Pu7AsBr12 [R-3] by r2SCAN+U -> total magnetization 41.0 μB per formula unit
GdGaAl2O6 [Cm] by r2SCAN+rVV10 (remark: another spin order may be lower) -> total magnetization 7.0 μB per formula unit
AlLiPoTe [I2$_1$2$_1$2$_1$, no. 24] by HSEsol -> total magnetization 0.00 μB per formula unit
Ni$_5$Co [P4/mmm, no. 123] by PBEsol+SOC -> total magnetization 4.78 μB per formula unit
BaSi$_5$PN$_9$ [P1, no. 1] by r2SCAN meta-GGA -> total magnetization 0.00 μB per formula unit
Ru$_2$SnSe$_4$ [P1, no. 1] by r2SCAN+rVV10 -> total magnetization 0.00 μB per formula unit
AlCo$_4$Fe$_3$ [I4$_1$/amd, no. 141] by r2SCAN meta-GGA -> total magnetization 14.98 μB per formula unit
RhSmS$_3$ [Pnma, no. 62] by r2SCAN meta-GGA (remark: 4f moments left out) -> total magnetization 0.00 μB per formula unit
RuSnSr$_2$O$_6$ [I4/m, no. 87] by vdW-DF (remark: another spin order may be lower) -> total magnetization 2.00 μB per formula unit
tetradymite (Bi$_2$Te$_2$S) [R$\bar{3}$m, no. 166] by r2SCAN+rVV10 -> total magnetization 0.00 μB per formula unit
Ni$_{12}$LaB$_6$ [Cmc2$_1$, no. 36] by vdW-DF-cx -> total magnetization 0.00 μB per formula unit
Bi₂ThBa [Fm3̄m] by r2SCAN+rVV10 -> total magnetization 0.00 μB per formula unit
Co4CuAg [P4/mmm] by DFT-LDA (remark: another spin order may be lower) -> total magnetization 6.14 μB per formula unit
Na3Li12ScV15O45(BO3) [P1] by GGA-PBEsol -> total magnetization 0.00 μB per formula unit
Pt$_7$La$_{15}$Ge$_9$ [P2$_1$/m, no. 11] by r2SCAN meta-GGA (remark: the magnetic order is undecided) -> total magnetization 1.13 μB per formula unit
NaCl-type SrTe by r2SCAN meta-GGA -> total magnetization 0.00 μB per formula unit
MoSi$_5$Sn$_6$ [P3m1, no. 156] by r2SCAN+D3(BJ) (remark: another spin order may be lower) -> total magnetization 2.05 μB per formula unit
MnCu$_2$Cl$_4$ [I$\bar{4}$, no. 82] by r2SCAN+U -> total magnetization 0.00 μB per formula unit
Al$_2$Mn$_2$ThSi [Cmmm, no. 65] by r2SCAN meta-GGA (remark: the magnetic order is undecided) -> total magnetization 6.04 μB per formula unit
RuMgO$_3$ [C2/c, no. 15] by GGA-PBEsol (remark: another spin order may be lower) -> total magnetization 1.94 μB per formula unit
MnTeBr$_6$ [R3, no. 146] by r2SCAN+U+rVV10 (remark: the magnetic order is undecided) -> total magnetization 0.00 μB per formula unit
lepidocrocite-type VO$_2$H [Cmc2$_1$, no. 36] by r2SCAN+rVV10 -> total magnetization 0.00 μB per formula unit
ZnNa$_2$Cl$_4$ [I$\bar{4}$, no. 82] by r2SCANh -> total magnetization 0.00 μB per formula unit
beta-Y$_2$Si$_2$O$_7$ [C2/m, no. 12] by r2SCAN meta-GGA -> total magnetization 0.00 μB per formula unit
AlCoTa [Imma, no. 74] by r2SCAN meta-GGA (remark: the magnetic order is undecided) -> total magnetization 1.39 μB per formula unit
CMn₂ [P3̄m1] by HSE06 hybrid DFT -> total magnetization 5.97 μB per formula unit
Fe$_2$Zn$_8$O$_{11}$ [P2, no. 3] by r2SCAN+U -> total magnetization 0.00 μB per formula unit
Pd$_2$FeNa [P4/mmm, no. 123] by r2SCAN meta-GGA -> total magnetization 0.00 μB per formula unit
YOI [P4/nmm, no. 129] by HSE06+D3 -> total magnetization 0.00 μB per formula unit
Cu$_3$BiO$_4$ [I4/mmm, no. 139] by r2SCAN+rVV10 -> total magnetization 0.00 μB per formula unit
Pb3Br4Cl10 [C2/m] by r2SCAN+rVV10 -> total magnetization 0.00 μB per formula unit
Y$_2$O$_2$Te [I4/mmm, no. 139] by r2SCAN+rVV10 -> total magnetization 0.00 μB per formula unit